| compound | symmetry | case | method | remark | result | observed |
|---|---|---|---|---|---|---|
| BaPdTeO6 | P312 | self-trapped electron polaron | r²SCAN | - | polaron binding energy 0.69 eV; level depth from the CBM (E_CBM − E) 1.67 eV; lattice deformation energy 0.98 eV; hopping activation energy E_a 0.31 eV | - |
| NiMnF6 | R-3 | (01-12) surface plane, F-terminated, with 2 F beneath | r2SCAN+U | - | surface energy per unit area 0.47 J/m2 | - |
| non-crystalline Si–Mg–La–K–O (21.1 at.% Si, 11.3 at.% Mg, 4.3 at.% La, 2.3 at.% K and 61 at.% O) | - | - | r2SCAN+rVV10 | a learned potential made the glass | isochoric specific heat capacity from harmonic phonons at 500 K 0.814 J/g·K; isochoric specific heat capacity from harmonic phonons at 600 K 0.856 J/g·K | - |
| Ti4MoAl3 | P4/mmm | - | SevenNet-l3i5 (machine-learned potential) | - | frequency of the lowest Γ-point optical mode (negative values denote imaginary frequencies) 92.93 cm-1 | - |
| rhombohedral LiNbO3 | R3c | - | r²SCAN | - | frequency of the lowest Γ-point optical mode (negative values denote imaginary frequencies) 156.1 cm-1; average ε_∞ 4.902; zero-frequency electronic refractive index (directional average) 2.214; birefringence n_∥ − n_⊥ relative to the optic axis -0.057 | electronic permittivity 4.5 (single crystal, at 1060 nm, square of refractive index at 1.06 um), refractive index 2.2 (at 1550 nm), size of the birefringence 0.0919 (single crystal, at 600 nm) |
| Li2PbCd13Se16 | I-42m | - | r2SCAN+rVV10 | - | elastic shear modulus 13 GPa; modulus of elasticity 36 GPa | - |
| Hf5RuZn4 | P4/mmm | Zr atom occupying a Hf lattice site (site 1 of 3), 1/20 substitution | r²SCAN | - | lattice parameter a 3.261 angstrom; unit-cell edge length c 16.48 angstrom; mean distance between the dopant and its 8 nearest neighbours 2.866 angstrom; change in cell volume per atom 0.199 % | - |
| RhSnCl5 | P21/c | (10-2) surface | r²SCAN | - | surface energy per unit area 0.02 J/m2 | - |
| CrTiTaO6 | P-31c | - | r2SCAN+U | - | largest magnetic moment from the spin density integrated over an atomic sphere 2.49 Bohr magnetons; average spin splitting within 1 eV below the valence band maximum 0.007 eV; mean spin splitting ⟨ΔE_s⟩ of the empty bands (lowest 1 eV) 0.015 eV; ΔE (lowest non-altermagnetic order minus lowest altermagnetic order) 1.6 meV per magnetic atom | - |
| La2Rh3Si5 | Ibam | neutral missing Si atom, Wyckoff position 4b (0.5, 0, 0.25), in the Si-rich limit | r²SCAN | - | formation energy of the unrelaxed defect 1.96 eV; change in total magnetization 0.0 Bohr magnetons | - |
| NaBiHf2O6 | C2/m | - | HSE06 | - | calculated band gap 4.32 eV | - |
| KPuSe4 | P4/nbm | - | r2SCAN+rVV10 | - | Se–Se nearest-neighbor distance 2.40 angstrom; shortest Pu–Se bond length 3.02 angstrom; shortest K–Se bond length 3.40 angstrom | - |
| Y4ScAs5 | I4/m | (100) surface plane, 9.0 Å thick layer | HSE06 | - | calculated band gap 0.38 eV | - |
| BaYSn3 | Cmcm | - | r²SCAN | - | D(E_F) 0.46 per eV per atom | - |
| VMoO5 | P4/n | - | HISS | - | calculated band gap 3.63 eV | optical gap 0.9 eV (direct allowed plot, lower of two edges, photoacoustic spectroscopy) |
| TaAuAl | I4mm | - | PET-OMAD-S (machine-learned potential) | - | frequency of the lowest Γ-point optical mode (negative values denote imaginary frequencies) 87.75 cm-1 | - |
| Pt2Te | Cmcm | - | r2SCAN+rVV10 | - | shortest Pt–Te bond length 2.59 angstrom | - |
| non-crystalline WAlIrN (atomic ratio W:Al:Ir:N = 41:13:13:33) | - | - | r²SCAN | a learned potential made the glass | isochoric specific heat capacity from harmonic phonons at 500 K 0.211 J/g·K; isochoric specific heat capacity from harmonic phonons at 600 K 0.217 J/g·K | - |
| Bi2Te3 | R3m | - | rVV10 | without LO-TO splitting | highest optical phonon frequency at Γ 135 cm-1 | Bi2Te3 (R-3m): highest zone-centre phonon 134 cm⁻¹ (single crystal, 298 K, A1g Raman mode, bulk, Raman spectroscopy) |
| Sc2MnIn | P4/mmm | - | r²SCAN | - | ε_2 at 0.5 eV excluding the intraband (Drude) term 43; ε_2 at 0.75 eV excluding the intraband (Drude) term 32; ε_2 at 1 eV excluding the intraband (Drude) term 23; ε_2 at 1.25 eV excluding the intraband (Drude) term 15; ε_2 at 1.5 eV excluding the intraband (Drude) term 13; ε_2 at 2 eV excluding the intraband (Drude) term 14 | - |
| CrFe7Al4 | P-3m1 | - | r²SCAN | - | intraband plasma frequency 2.42 eV; root mean square (RMS) electron velocity on the Fermi surface 2.21 ×10⁵ m/s; product of resistivity and mean free path 22.3 ×10⁻¹⁶ Ω m²; min. plasma freq. 1.11 eV; highest plasma frequency ω_p in any direction 2.86 eV; ρλ product along the best axis 16.8 ×10⁻¹⁶ Ω m² | - |
| FrFeVF6 | Imma | - | r2SCAN+U | - | ⟨V_Bader⟩(Fr) 41.6 Å^3; ⟨V_Bader⟩(Fe) 9.6 Å^3; ⟨V_Bader⟩(V) 7.8 Å^3; ⟨V_Bader⟩(F) 14.7 Å^3 | - |
| GaBAs2 | P3m1 | - | r²SCAN | - | frequency of the lowest Γ-point optical mode (negative values denote imaginary frequencies) 83.83 cm-1; average lattice thermal conductivity at 300 K 47.47 W/m-K; 300 K lattice thermal conductivity (LTC) transverse to the c axis 51.61 W/m-K; c-axis lattice thermal conductivity at 300 K 39.18 W/m-K; orientation-averaged phonon thermal conductivity at 300 K for isotopically pure material 48.96 W/m-K | - |
| Sr2PtCuIn4 | Amm2 | - | r²SCAN | - | ε_2 at 0.5 eV excluding the intraband (Drude) term 46; ε_2 at 0.75 eV excluding the intraband (Drude) term 39; ε_2 at 1 eV excluding the intraband (Drude) term 31; ε_2 at 1.25 eV excluding the intraband (Drude) term 27; ε_2 at 1.5 eV excluding the intraband (Drude) term 20; ε_2 at 2 eV excluding the intraband (Drude) term 16 | - |